Simulation summary

1. ScAl3C3 [P63/mmc]: a learned potential, on slabs that it relaxed and DFT didn't Wulff-averaged surface energy from slabs optimized by a machine learning interatomic potential without DFT relaxation 2.47 J m⁻², Wulff area fraction of the main facet family from slabs relaxed with a machine-learning potential but not with DFT 64 %, flatness of the Wulff construction from slabs optimized with a machine-learned interatomic potential and not with DFT 1.04, equilibrium crystal shape (ECS) elongation from MLFF-relaxed slabs without DFT relaxation 1, Wulff shape sphericity (MLIP-relaxed slabs, no DFT relaxation) 0.92
2. EuCo<sub>2</sub>P<sub>2</sub> [I4/mmm], face: (0 0 1): a learned potential, on slabs that it relaxed and DFT didn't Wulff-averaged surface energy from slabs optimized by a machine learning interatomic potential without DFT relaxation 1.33 J m⁻², Wulff area fraction of the main facet family from slabs relaxed with a machine-learning potential but not with DFT 44 %, flatness of the Wulff construction from slabs optimized with a machine-learned interatomic potential and not with DFT 1.43, equilibrium crystal shape (ECS) elongation from MLFF-relaxed slabs without DFT relaxation 1, Wulff shape sphericity (MLIP-relaxed slabs, no DFT relaxation) 0.93, relative area of the {001} form in the equilibrium morphology (slabs optimised with a machine-learning force field, not by DFT) 13 %
3. GdMnSi [P4/nmm]: a learned potential, on slabs that it relaxed and DFT didn't Wulff-averaged surface energy from slabs optimized by a machine learning interatomic potential without DFT relaxation 1.42 J m⁻², Wulff area fraction of the main facet family from slabs relaxed with a machine-learning potential but not with DFT 32 %, flatness of the Wulff construction from slabs optimized with a machine-learned interatomic potential and not with DFT 1.46, equilibrium crystal shape (ECS) elongation from MLFF-relaxed slabs without DFT relaxation 1, Wulff shape sphericity (MLIP-relaxed slabs, no DFT relaxation) 0.91
4. CaPdF<sub>4</sub> [I4/mcm]: a learned potential, on slabs that it relaxed and DFT didn't Wulff-averaged surface energy from slabs optimized by a machine learning interatomic potential without DFT relaxation 0.59 J m⁻², Wulff area fraction of the main facet family from slabs relaxed with a machine-learning potential but not with DFT 61 %, flatness of the Wulff construction from slabs optimized with a machine-learned interatomic potential and not with DFT 1, equilibrium crystal shape (ECS) elongation from MLFF-relaxed slabs without DFT relaxation 1.2, Wulff shape sphericity (MLIP-relaxed slabs, no DFT relaxation) 0.86